{"compound": "Al2Ge2O7", "space_group": "No. 15", "system": "Sb(Ge) defect", "method": "r²SCAN with HSE06 band edges", "zero-phonon line for hole capture in charge state 0 [eV]": 3.68, "reorganisation energy λ for hole capture by a centre of charge 0 [eV]": 1.54, "average phonon energy for hole capture in charge state 0 [meV]": 62, "lower bound on the Huang–Rhys factor S for hole capture in charge state 0": 24.7, "classical NMP hole-capture barrier (initial charge state 0) [eV]": 0.74, "luminescence band maximum for radiative capture of a hole by the defect with charge 0 [eV]": 2.14}
{"compound": "HfI4", "space_group": "C2/c", "system": "Ho on Hf's site", "method": "r²SCAN+rVV10 with HSE06 band edges", "remark": "further charges may be stable", "0–0 transition energy for electron capture starting from charge state 0 [eV]": 1.74, "Franck-Condon shift dFC for capture of an electron by a center of charge 0 [eV]": 0.83, "average phonon energy ⟨ħω⟩ for electron trapping at a defect of charge 0 [meV]": 11, "lower bound on the Huang–Rhys factor S for electron capture in charge state 0": 77.9, "classical ΔEb for nonradiative electron capture at charge 0 [eV]": 0.25, "emission peak energy for radiative electron capture in charge state 0 [eV]": 0.91}
{"compound": "pectolite (NaCa2Si3O8(OH))", "system": "Si(i) defect", "method": "r²SCAN with HSE06 band edges", "zero-phonon line for hole capture in charge state +1 [eV]": 4.56, "reorganisation energy λ for hole capture by a centre of charge +1 [eV]": 2.06, "average phonon energy for hole capture in charge state +1 [meV]": 69, "lower bound on the Huang–Rhys factor S for hole capture in charge state +1": 29.8, "classical NMP hole-capture barrier (initial charge state +1) [eV]": 0.76, "luminescence band maximum for radiative capture of a hole by the defect with charge +1 [eV]": 2.50}
{"compound": "anorpiment (arsenic trisulfide)", "system": "Cl(S) defect, atomic position 2i: 0.31, 0.78, 0.62", "method": "r²SCAN+rVV10 with HSE06 band edges", "zero-phonon line for hole capture in charge state -1 [eV]": 1.44, "classical NMP hole-capture barrier (initial charge state -1) [eV]": 0.06}
{"compound": "2H-WSe2", "space_group": "P63/mmc", "system": "P on W's site", "method": "DD-RSH-CAM", "0–0 transition energy for electron capture starting from charge state 0 [eV]": 0.97, "Franck-Condon shift dFC for capture of an electron by a center of charge 0 [eV]": 0.04, "emission peak energy for radiative electron capture in charge state 0 [eV]": 0.93, "spectral width of the emission at T = 300 K (e⁻ capture, initial q = 0) [eV]": 0.11}
{"compound": "magnesium chloride diammoniate", "space_group": "No. 12", "system": "V(Cl) defect", "method": "r²SCAN+rVV10 with HSE06 band edges", "remark": "The perfect crystal gains by a distortion that a defect or a carrier set off in another calculation, so it is probably unstable at 0 K, and these numbers are for the undistorted form", "zero-phonon line for hole capture in charge state 0 [eV]": 4.69, "reorganisation energy λ for hole capture by a centre of charge 0 [eV]": 1.12, "average phonon energy for hole capture in charge state 0 [meV]": 63, "lower bound on the Huang–Rhys factor S for hole capture in charge state 0": 17.8, "classical NMP hole-capture barrier (initial charge state 0) [eV]": 2.83, "luminescence band maximum for radiative capture of a hole by the defect with charge 0 [eV]": 3.57}
{"compound": "Ga2Al2As2O9", "space_group": "Pbam", "system": "Er on As's site", "method": "r²SCAN with HSE06 band edges", "zero-phonon line for hole capture in charge state -2 [eV]": 4.02, "reorganisation energy λ for hole capture by a centre of charge -2 [eV]": 1.56, "average phonon energy for hole capture in charge state -2 [meV]": 45, "lower bound on the Huang–Rhys factor S for hole capture in charge state -2": 34.8, "classical NMP hole-capture barrier (initial charge state -2) [eV]": 0.97, "luminescence band maximum for radiative capture of a hole by the defect with charge -2 [eV]": 2.46}
{"compound": "MgZn3S4", "space_group": "P-43m", "system": "S on Zn's site", "method": "r²SCAN with HSE06 band edges", "zero-phonon line for hole capture in charge state -1 [eV]": 2.04, "reorganisation energy λ for hole capture by a centre of charge -1 [eV]": 0.93, "luminescence band maximum for radiative capture of a hole by the defect with charge -1 [eV]": 1.11, "emission bandwidth at 300 K for hole capture by a center of charge -1 [eV]": 0.53}